Simulation summary

We ran HSE06 + spin-orbit coupling on mobile electrons in weberite-type Ca$_2$O$_7$Sb$_2$ and found that its highest power factor over relaxation time (300 K) is 2.4 ×10¹⁰ W/(m K² s), its highest power factor over relaxation time (600 K) is 6.7 ×10¹⁰ W/(m K² s) and its highest power factor over relaxation time (900 K) is 12 ×10¹⁰ W/(m K² s).

We ran r²SCAN + spin-orbit coupling on valence-band holes in CuMgP (space group Pnma, No. 62) (remark: The undoped crystal's own electrons and holes change the coefficient by 10 μV/K or more up to 10¹⁸ per cm³ at 300 K, up to 10¹⁹ at 600 K and up to 10²⁰ at 900 K, and the second set's often at heavier doping and lower temperature too. Those values, of which some even have their sign reversed, hang on the gap, and on giving electrons and holes the same relaxation time. r2SCAN usually makes a gap too narrow. HSE06 gives these bands a gap of 0.50 eV) and found that its highest power factor over relaxation time (300 K) is 8.5 ×10¹⁰ W/(m K² s), its highest power factor over relaxation time (600 K) is 22 ×10¹⁰ W/(m K² s) and its highest power factor over relaxation time (900 K) is 39 ×10¹⁰ W/(m K² s).

When valence-band holes in chalcopyrite AgAlSe$_2$ is calculated with r²SCAN + spin-orbit coupling, the highest power factor over relaxation time (300 K) is 21 ×10¹⁰ W/(m K² s), the highest power factor over relaxation time (600 K) is 38 ×10¹⁰ W/(m K² s) and the highest power factor over relaxation time (900 K) is 44 ×10¹⁰ W/(m K² s).

When valence-band holes in As$_4$Ca$_3$Cu$_2$Zn$_2$ (space group P$\bar{3}$m1, No. 164) is calculated with HSE06 + spin-orbit coupling, the highest power factor over relaxation time (300 K) is 4.1 ×10¹⁰ W/(m K² s), the highest power factor over relaxation time (600 K) is 12 ×10¹⁰ W/(m K² s) and the highest power factor over relaxation time (900 K) is 19 ×10¹⁰ W/(m K² s).

We ran HSE06 + spin-orbit coupling on valence-band holes in CaMgP$_2$Sr (space group Cmc2$_1$, No. 36) and found that its highest power factor over relaxation time (300 K) is 4.5 ×10¹⁰ W/(m K² s), its highest power factor over relaxation time (600 K) is 15 ×10¹⁰ W/(m K² s) and its highest power factor over relaxation time (900 K) is 28 ×10¹⁰ W/(m K² s).

When mobile electrons in GeSb$_2$Te$_4$ (space group Pbam, No. 55) is calculated with r²SCAN + spin-orbit coupling (remark: The undoped crystal's own electrons and holes change the coefficient by 10 μV/K or more up to 10¹⁸ per cm³ at 300 K, up to 10¹⁹ at 600 K and up to 10²⁰ at 900 K, and the second set's often at heavier doping and lower temperature too. Those values hang on the gap, and on giving electrons and holes the same relaxation time. r2SCAN usually makes a gap too narrow. HSE06 gives these bands a gap of 0.38 eV), the highest power factor over relaxation time (with a coefficient of at least 100 microvolt per K, 300 K) is 6.7 ×10¹⁰ W/(m K² s) and the highest power factor over relaxation time (with a coefficient of at least 100 microvolt per K, 600 K) is 24 ×10¹⁰ W/(m K² s).

When valence-band holes in AsZn (space group Pbca, No. 61) is calculated with r²SCAN + spin-orbit coupling (remark: The undoped crystal's own electrons and holes change the coefficient by 10 μV/K or more up to 10¹⁸ per cm³ at 600 K and up to 10¹⁹ at 900 K, and the second set's often at heavier doping and lower temperature too. Those values hang on the gap, and on giving electrons and holes the same relaxation time. r2SCAN usually makes a gap too narrow. HSE06 gives these bands a gap of 0.90 eV), the highest power factor over relaxation time (300 K) is 5.2 ×10¹⁰ W/(m K² s), the highest power factor over relaxation time (600 K) is 14 ×10¹⁰ W/(m K² s) and the highest power factor over relaxation time (900 K) is 25 ×10¹⁰ W/(m K² s).

When mobile electrons in AsBa$_2$BiCa$_2$O (space group I4mm, No. 107) is calculated with r²SCAN + spin-orbit coupling (remark: The undoped crystal's own electrons and holes change the coefficient by 10 μV/K or more up to 10¹⁹ per cm³ at 600 K and up to 10¹⁹ at 900 K, and the second set's often at heavier doping and lower temperature too. Those values hang on the gap, and on giving electrons and holes the same relaxation time. r2SCAN usually makes a gap too narrow. HSE06 gives these bands a gap of 0.39 eV), the highest power factor over relaxation time (300 K) is 2.5 ×10¹⁰ W/(m K² s), the highest power factor over relaxation time (600 K) is 6.8 ×10¹⁰ W/(m K² s) and the highest power factor over relaxation time (900 K) is 12 ×10¹⁰ W/(m K² s).

When valence-band holes in Ba$_2$H$_6$Pt (space group Cmce, No. 64) is calculated with r²SCAN + spin-orbit coupling, the highest power factor over relaxation time (300 K) is 88 ×10¹⁰ W/(m K² s), the highest power factor over relaxation time (600 K) is 120 ×10¹⁰ W/(m K² s) and the highest power factor over relaxation time (900 K) is 130 ×10¹⁰ W/(m K² s).

When valence-band holes in Ba$_2$Bi$_2$O$_2$S$_3$ (space group C2/m, No. 12) is calculated with r²SCAN + spin-orbit coupling, the highest power factor over relaxation time (with a coefficient of at least 100 microvolt per K, 300 K) is 10 ×10¹⁰ W/(m K² s).

We ran HSE06 + spin-orbit coupling on valence-band holes in CdSe$_2$Zn (space group Pmn2$_1$, No. 31) and found that its highest power factor over relaxation time (with a coefficient of at least 100 microvolt per K, 300 K) is 4.1 ×10¹⁰ W/(m K² s).

We ran HSE06 + spin-orbit coupling on mobile electrons in La$_2$S$_2$Te (space group P$\bar{3}$m1, No. 164) and found that its highest power factor over relaxation time (with a coefficient of at least 100 microvolt per K, 600 K) is 17 ×10¹⁰ W/(m K² s).

When holes in Li2MgBr4 (space group Cmmm) is calculated with HSE06 + spin-orbit coupling, the highest power factor over relaxation time (300 K) is 13 ×10¹⁰ W/(m K² s), the highest power factor over relaxation time (600 K) is 30 ×10¹⁰ W/(m K² s) and the highest power factor over relaxation time (900 K) is 44 ×10¹⁰ W/(m K² s).

We ran HSE06 + spin-orbit coupling on electron transport in C4H6AgN3O3S (space group P-1, No. 2) and found that its highest power factor over relaxation time (300 K) is 7.1 ×10¹⁰ W/(m K² s), its highest power factor over relaxation time (600 K) is 14 ×10¹⁰ W/(m K² s) and its highest power factor over relaxation time (900 K) is 17 ×10¹⁰ W/(m K² s).

When valence-band holes in CsIO$_3$ (space group R3m, No. 160) is calculated with r²SCAN + spin-orbit coupling, the highest power factor over relaxation time (300 K) is 4.3 ×10¹⁰ W/(m K² s), the highest power factor over relaxation time (600 K) is 11 ×10¹⁰ W/(m K² s) and the highest power factor over relaxation time (900 K) is 20 ×10¹⁰ W/(m K² s).

When valence-band holes in Bi$_2$O$_5$Ti (space group Cmc2$_1$, No. 36) is calculated with r²SCAN + spin-orbit coupling, the highest power factor over relaxation time (300 K) is 7.8 ×10¹⁰ W/(m K² s), the highest power factor over relaxation time (600 K) is 17 ×10¹⁰ W/(m K² s) and the highest power factor over relaxation time (900 K) is 20 ×10¹⁰ W/(m K² s).